## HgTe<sub>3</sub>Zn<sub>2</sub> (space group C222<sub>1</sub>, orthorhombic)
Stillinger-Weber (force field) results
conventional cell volume: 721.0 Å³
number of atoms in the cell: 24
volume per atom: 30.04 Å³